formula & space group & system & theory & remark & result \\
\hline
Ca$_2$ZrSi$_4$O$_{12}$ & P2$_1$/m & electron carriers & HSE06 + SOC & - & 300 K Seebeck coefficient when doped to 1e+18 carriers per cubic centimeter -429 uV/K; 300 K Seebeck coefficient when doped to 1e+19 carriers per cubic centimeter -238 uV/K; 300 K Seebeck coefficient when doped to 1e+20 carriers per cubic centimeter -95 uV/K; 300 K Seebeck coefficient when doped to 1e+21 carriers per cubic centimeter -41 uV/K \\
SrLa$_2$Ta$_2$N$_6$ & I4/mmm & electron carriers & HSE06 + SOC & - & 300 K Seebeck coefficient when doped to 1e+18 carriers per cubic centimeter -560 uV/K; 300 K Seebeck coefficient when doped to 1e+19 carriers per cubic centimeter -362 uV/K; 300 K Seebeck coefficient when doped to 1e+20 carriers per cubic centimeter -171 uV/K; 300 K Seebeck coefficient when doped to 1e+21 carriers per cubic centimeter -33 uV/K \\
ZnSnAsP & R3m & p-type carriers & r²SCAN + SOC & The undoped crystal's own electrons and holes change the coefficient by 10 μV/K or more up to 10¹⁹ per cm³ at 600 K and up to 10¹⁹ at 900 K, and the second set's often at heavier doping and lower temperature too. Those values, of which some even have their sign reversed, hang on the gap, and on giving electrons and holes the same relaxation time. r2SCAN usually makes a gap too narrow. HSE06 gives these bands a gap of 0.57 eV & 300 K Seebeck coefficient when doped to 1e+18 carriers per cubic centimeter 445 uV/K; 300 K Seebeck coefficient when doped to 1e+19 carriers per cubic centimeter 268 uV/K; 300 K Seebeck coefficient when doped to 1e+20 carriers per cubic centimeter 116 uV/K; 300 K Seebeck coefficient when doped to 1e+21 carriers per cubic centimeter 29 uV/K \\
alpha-cesium lead chloride & - & p-type carriers & r²SCAN + SOC & - & 300 K Seebeck coefficient when doped to 1e+18 carriers per cubic centimeter 269 uV/K; 300 K Seebeck coefficient when doped to 1e+19 carriers per cubic centimeter 105 uV/K; 300 K Seebeck coefficient when doped to 1e+20 carriers per cubic centimeter 31 uV/K \\
Ca$_2$TiO$_4$ & Pnma & electron carriers & HSE06 + SOC & - & 300 K Seebeck coefficient when doped to 1e+18 carriers per cubic centimeter -479 uV/K; 300 K Seebeck coefficient when doped to 1e+19 carriers per cubic centimeter -284 uV/K; 300 K Seebeck coefficient when doped to 1e+20 carriers per cubic centimeter -113 uV/K; 300 K Seebeck coefficient when doped to 1e+21 carriers per cubic centimeter -30 uV/K \\
BaSr(SeO3)2 & R-3 & holes & r²SCAN + SOC & - & 300 K Seebeck coefficient when doped to 1e+18 carriers per cubic centimeter 639 uV/K; 300 K Seebeck coefficient when doped to 1e+19 carriers per cubic centimeter 441 uV/K; 300 K Seebeck coefficient when doped to 1e+20 carriers per cubic centimeter 246 uV/K; 300 K Seebeck coefficient when doped to 1e+21 carriers per cubic centimeter 83 uV/K \\
beta-NaFeO2-type zinc germanium nitride & - & p-type carriers & HSE06 + SOC & - & 300 K Seebeck coefficient when doped to 1e+18 carriers per cubic centimeter 562 uV/K; 300 K Seebeck coefficient when doped to 1e+19 carriers per cubic centimeter 367 uV/K; 300 K Seebeck coefficient when doped to 1e+20 carriers per cubic centimeter 197 uV/K; 300 K Seebeck coefficient when doped to 1e+21 carriers per cubic centimeter 83 uV/K \\
Ag2Ga2Te3S & C2 & electrons & HSE06 + SOC & - & 300 K Seebeck coefficient when doped to 1e+18 carriers per cubic centimeter -232 uV/K; 300 K Seebeck coefficient when doped to 1e+19 carriers per cubic centimeter -82 uV/K; 300 K Seebeck coefficient when doped to 1e+20 carriers per cubic centimeter -24 uV/K \\
Ag$_2$HgSiSeS$_3$ & Cm & electron carriers & r²SCAN + SOC & The undoped crystal's own electrons and holes change the coefficient by 10 μV/K or more up to 10¹⁸ per cm³ at 900 K, and the second set's often at heavier doping and lower temperature too. Those values hang on the gap, and on giving electrons and holes the same relaxation time. r2SCAN usually makes a gap too narrow. HSE06 gives these bands a gap of 1.33 eV & 300 K Seebeck coefficient when doped to 1e+18 carriers per cubic centimeter -281 uV/K; 300 K Seebeck coefficient when doped to 1e+19 carriers per cubic centimeter -113 uV/K; 300 K Seebeck coefficient when doped to 1e+20 carriers per cubic centimeter -33 uV/K \\
Al7S10 & R32 & holes & HSE06 + SOC & - & 300 K Seebeck coefficient when doped to 1e+18 carriers per cubic centimeter 696 uV/K; 300 K Seebeck coefficient when doped to 1e+19 carriers per cubic centimeter 497 uV/K; 300 K Seebeck coefficient when doped to 1e+20 carriers per cubic centimeter 297 uV/K; 300 K Seebeck coefficient when doped to 1e+21 carriers per cubic centimeter 85 uV/K \\
Rb$_2$Pb(SeO$_4$)$_2$ & R$\bar{3}$m & p-type carriers & r²SCAN + SOC & - & 300 K Seebeck coefficient when doped to 1e+18 carriers per cubic centimeter 722 uV/K; 300 K Seebeck coefficient when doped to 1e+19 carriers per cubic centimeter 524 uV/K; 300 K Seebeck coefficient when doped to 1e+20 carriers per cubic centimeter 326 uV/K; 300 K Seebeck coefficient when doped to 1e+21 carriers per cubic centimeter 131 uV/K \\
KIn$_3$Cr$_2$O$_8$(OH)$_6$ & R$\bar{3}$m & p-type carriers & r²SCAN + SOC & - & 300 K Seebeck coefficient when doped to 1e+18 carriers per cubic centimeter 580 uV/K; 300 K Seebeck coefficient when doped to 1e+19 carriers per cubic centimeter 382 uV/K; 300 K Seebeck coefficient when doped to 1e+20 carriers per cubic centimeter 188 uV/K; 300 K Seebeck coefficient when doped to 1e+21 carriers per cubic centimeter 25 uV/K \\
Al$_5$P$_3$S$_3$ & Pmm2 & electron carriers & HSE06 + SOC & - & 300 K Seebeck coefficient when doped to 1e+18 carriers per cubic centimeter -443 uV/K; 300 K Seebeck coefficient when doped to 1e+19 carriers per cubic centimeter -252 uV/K; 300 K Seebeck coefficient when doped to 1e+20 carriers per cubic centimeter -104 uV/K; 300 K Seebeck coefficient when doped to 1e+21 carriers per cubic centimeter -29 uV/K \\
cubic double perovskite strontium aluminum tantalate & - & p-type carriers & HSE06 + SOC & - & 300 K Seebeck coefficient when doped to 1e+18 carriers per cubic centimeter 708 uV/K; 300 K Seebeck coefficient when doped to 1e+19 carriers per cubic centimeter 510 uV/K; 300 K Seebeck coefficient when doped to 1e+20 carriers per cubic centimeter 315 uV/K; 300 K Seebeck coefficient when doped to 1e+21 carriers per cubic centimeter 141 uV/K \\
Cs$_2$AgNbS$_4$ & Fddd & electron carriers & HSE06 + SOC & - & 300 K Seebeck coefficient when doped to 1e+18 carriers per cubic centimeter -681 uV/K; 300 K Seebeck coefficient when doped to 1e+19 carriers per cubic centimeter -482 uV/K; 300 K Seebeck coefficient when doped to 1e+20 carriers per cubic centimeter -284 uV/K; 300 K Seebeck coefficient when doped to 1e+21 carriers per cubic centimeter -98 uV/K \\
Ba$_2$SrIn$_2$As$_4$ & C2/m & electron carriers & r²SCAN + SOC & The undoped crystal's own electrons and holes change the coefficient by 10 μV/K or more up to 10¹⁸ per cm³ at 600 K and up to 10¹⁹ at 900 K, and the second set's often at heavier doping and lower temperature too. Those values hang on the gap, and on giving electrons and holes the same relaxation time. r2SCAN usually makes a gap too narrow. HSE06 gives these bands a gap of 0.73 eV & 300 K Seebeck coefficient when doped to 1e+18 carriers per cubic centimeter -415 uV/K; 300 K Seebeck coefficient when doped to 1e+19 carriers per cubic centimeter -234 uV/K; 300 K Seebeck coefficient when doped to 1e+20 carriers per cubic centimeter -108 uV/K; 300 K Seebeck coefficient when doped to 1e+21 carriers per cubic centimeter -13 uV/K \\
lanthanum tritelluride & Cmcm & p-type carriers & r²SCAN + SOC & The undoped crystal's own electrons and holes change the coefficient by 10 μV/K or more up to 10²¹ per cm³ at 300 K, up to 10²¹ at 600 K and up to 10²¹ at 900 K, and the second set's often at heavier doping and lower temperature too. Those values, of which some even have their sign reversed, hang on the overlap, and on giving electrons and holes the same relaxation time. r2SCAN can close a real gap. HSE06 gives these bands no gap & 300 K Seebeck coefficient when doped to 1e+18 carriers per cubic centimeter -2 uV/K; 300 K Seebeck coefficient when doped to 1e+19 carriers per cubic centimeter -2 uV/K; 300 K Seebeck coefficient when doped to 1e+20 carriers per cubic centimeter -2 uV/K; 300 K Seebeck coefficient when doped to 1e+21 carriers per cubic centimeter -3 uV/K \\
zirconium triselenide & P2$_1$/m & electron carriers & HSE06 + SOC & - & 300 K Seebeck coefficient when doped to 1e+18 carriers per cubic centimeter -535 uV/K; 300 K Seebeck coefficient when doped to 1e+19 carriers per cubic centimeter -340 uV/K; 300 K Seebeck coefficient when doped to 1e+20 carriers per cubic centimeter -165 uV/K; 300 K Seebeck coefficient when doped to 1e+21 carriers per cubic centimeter -42 uV/K \\
SrLaAsTe & R3m & electrons & r²SCAN + SOC & The undoped crystal's own electrons and holes change the coefficient by 10 μV/K or more up to 10¹⁸ per cm³ at 900 K, and the second set's often at heavier doping and lower temperature too. Those values hang on the gap, and on giving electrons and holes the same relaxation time. r2SCAN usually makes a gap too narrow. HSE06 gives these bands a gap of 1.12 eV & 300 K Seebeck coefficient when doped to 1e+18 carriers per cubic centimeter -498 uV/K; 300 K Seebeck coefficient when doped to 1e+19 carriers per cubic centimeter -302 uV/K; 300 K Seebeck coefficient when doped to 1e+20 carriers per cubic centimeter -126 uV/K; 300 K Seebeck coefficient when doped to 1e+21 carriers per cubic centimeter -32 uV/K \\
ammonium trifluoroberyllate & P2$_1$/c & electron carriers & HSE06 + SOC & - & 300 K Seebeck coefficient when doped to 1e+18 carriers per cubic centimeter -430 uV/K; 300 K Seebeck coefficient when doped to 1e+19 carriers per cubic centimeter -237 uV/K; 300 K Seebeck coefficient when doped to 1e+20 carriers per cubic centimeter -82 uV/K \\
Na$_2$H$_4$Te$_2$O$_7$ & P$\bar{1}$ & electron carriers & r²SCAN + SOC & - & 300 K Seebeck coefficient when doped to 1e+18 carriers per cubic centimeter -660 uV/K; 300 K Seebeck coefficient when doped to 1e+19 carriers per cubic centimeter -462 uV/K; 300 K Seebeck coefficient when doped to 1e+20 carriers per cubic centimeter -266 uV/K; 300 K Seebeck coefficient when doped to 1e+21 carriers per cubic centimeter -92 uV/K \\
Ba7Bi4O & C2/m & holes & r²SCAN + SOC & The undoped crystal's own electrons and holes change the coefficient by 10 μV/K or more up to 10¹⁸ per cm³ at 600 K and up to 10¹⁹ at 900 K, and the second set's often at heavier doping and lower temperature too. Those values, of which some even have their sign reversed, hang on the gap, and on giving electrons and holes the same relaxation time. r2SCAN usually makes a gap too narrow. HSE06 gives these bands a gap of 1.09 eV & 300 K Seebeck coefficient when doped to 1e+18 carriers per cubic centimeter 637 uV/K; 300 K Seebeck coefficient when doped to 1e+19 carriers per cubic centimeter 439 uV/K; 300 K Seebeck coefficient when doped to 1e+20 carriers per cubic centimeter 244 uV/K; 300 K Seebeck coefficient when doped to 1e+21 carriers per cubic centimeter 61 uV/K \\
Mg2TeS & I-42d & holes & r²SCAN + SOC & - & 300 K Seebeck coefficient when doped to 1e+18 carriers per cubic centimeter 649 uV/K; 300 K Seebeck coefficient when doped to 1e+19 carriers per cubic centimeter 452 uV/K; 300 K Seebeck coefficient when doped to 1e+20 carriers per cubic centimeter 270 uV/K; 300 K Seebeck coefficient when doped to 1e+21 carriers per cubic centimeter 133 uV/K \\
Sr$_3$SnSe$_4$ & Pmm2 & electron carriers & HSE06 + SOC & - & 300 K Seebeck coefficient when doped to 1e+18 carriers per cubic centimeter -382 uV/K; 300 K Seebeck coefficient when doped to 1e+19 carriers per cubic centimeter -188 uV/K; 300 K Seebeck coefficient when doped to 1e+20 carriers per cubic centimeter -41 uV/K \\